When MgCu3S2TeSe (space group Pm) is calculated with PET-OMat-S (machine-learned potential), the volume of the conventional unit cell is 171.9 Å³, the number of formula units Z is 1 and the volume per atom is 21.49 Å³.
We ran DFT-r2SCAN on FeIr₄ (space group I4/m, #87) and found that its volume of the conventional unit cell is 138.6 Å³, its number of formula units Z is 2 and its volume per atom is 13.86 Å³.
We ran DFT-r2SCAN on BaSr₄Pd (space group C2/c, #15) and found that its unit cell volume is 1188 Å³ and its number of formula units Z is 4.
When Ta2NbSn2 (space group P4/mbm) is calculated with DFT-r2SCAN, the unit cell volume is 196.9 Å³, the number of formula units Z is 2 and the volume per atom is 19.69 Å³.
When NaGaHfCl₆ (space group P-31c, #163) is calculated with r²SCAN+rVV10, the cell volume V (18 atoms) is 488.5 Å³.
When H₄Hg₂P₂BrCl (space group Pmm2, #25) is calculated with r²SCAN+D3(BJ), the volume of the conventional unit cell (Z = 1) is 201.3 Å³ and the volume per atom is 20.13 Å³.
When LiRuF₆ (space group P312, #149) is calculated with SevenNet-l3i5+D3(BJ) (machine-learned potential), the conventional cell volume (Z = 1) is 96.32 Å³.
We ran rVV10 on ZrTiSnS₆ (space group P3m1, #156) and found that its volume of the unit cell is 199.3 Å³ and its number of formula units Z is 1.
We ran DFT-PBEsol on LaCuAl3 (space group I4mm) and found that its unit-cell volume is 192.0 Å³, its number of atoms in the cell is 10 and its volume per atom is 19.20 Å³.
When Ag₄SnF₁₀ (space group I4/m, #87) is calculated with DFT-r2SCAN, the volume of the unit cell is 398.1 Å³ and the number of atoms in the cell is 30.
We ran DFT-r2SCAN on Li₃Pd (space group Fm-3m, #225) and found that its conventional cell volume is 231.5 Å³ and its number of formula units Z is 4.
We ran AM05 on SnGeSi₆ (space group R3m, #160) and found that its unit cell volume (hexagonal axes) is 533.8 Å³, its number of formula units Z is 3 and its volume per atom is 22.24 Å³.
When Na₅PS (space group P4/mmm, #123) is calculated with SevenNet-l3i5 (machine-learned potential), the conventional cell volume is 155.5 Å³ and the number of formula units Z is 1.
We ran HISS+SOC on ordered Mg₀.₅Cd₀.₂₅Hg₀.₂₅Se (space group I-4, #82) and found that its volume of the unit cell (16 atoms) is 436.4 Å³.
When sodium antimonite (space group C2/c, #15) is calculated with DFT-HSE06, the cell volume V (16 atoms) is 256.5 Å³.
We ran r²SCAN+rVV10 on KGeAs (space group P3m1, #156) and found that its unit-cell volume (3 atoms) is 80.37 Å³.
When LiTiFePt (space group F-43m, #216) is calculated with DFT-PBEsol, the unit cell volume (Z = 4) is 206.1 Å³.
We ran r²SCAN+rVV10 on NaLuHf₂O₆ (space group R3, #146) and found that its cell volume (hexagonal axes, Z = 3) is 387.3 Å³ and its volume per atom is 12.91 Å³.
When ZnAl4As4Te (space group R3m) is calculated with DFT-r2SCAN, the unit cell volume (hexagonal axes, Z = 3) is 717.0 Å³.
When B2 rhodium aluminide (space group Pm-3m, #221) is calculated with DFT-r2SCAN, the unit cell volume (2 atoms) is 26.72 Å³ and the volume per atom is 13.36 Å³.
When CuGaS2 (space group R-3m) is calculated with MACE-MPA-0 (machine-learned potential), the cell volume (hexagonal axes) is 235.5 Å³ and the number of atoms in the cell is 12.
We ran DFT-r2SCAN on Fe₃Ni₆Ge (space group P2₁/m, #11) and found that its conventional cell volume (20 atoms) is 225.0 Å³ and its volume per atom is 11.25 Å³.
We ran DFT-r2SCAN on YbAu2 (space group I4/mmm) and found that its unit cell volume is 124.9 Å³ and its number of atoms in the cell is 6.
We ran optB88-vdW on ScAg (space group Cmcm, #63) and found that its cell volume V (8 atoms) is 162.9 Å³.
We ran DFT-PBEsol on Sr2ScTaO6 (space group C2/c) and found that its unit cell volume (Z = 4) is 516.9 Å³.
When BeHg₂Se₂Te (space group P3m1, #156) is calculated with MACE-MPA-0 (machine-learned potential), the unit cell volume is 166.9 Å³ and the number of formula units Z is 1.
We ran r²SCAN+rVV10 on Y6GaSe5 (space group C2/m) and found that its conventional cell volume is 579.1 Å³ and its number of formula units Z is 2.
When Y2Ga3N5 (space group Immm) is calculated with DFT-r2SCAN, the unit cell volume is 235.0 Å³ and the number of formula units Z is 2.
We ran DFT-PBE on zirconium (space group Fm-3m, #225) and found that its unit cell volume (4 atoms) is 92.90 Å³.
We ran LAK on ReSTe (space group F-43m, #216) and found that its unit cell volume (Z = 16) is 1087 Å³.
We ran r²SCAN+rVV10 on titanite-type CaGe₂O₅ (space group C2/c, #15) and found that its volume of the conventional unit cell (Z = 4) is 361.0 Å³.
When Cu7Zr16N16Se12 (space group R3m) is calculated with DFT-r2SCAN, the unit-cell volume (hexagonal axes, Z = 3) is 2378 Å³.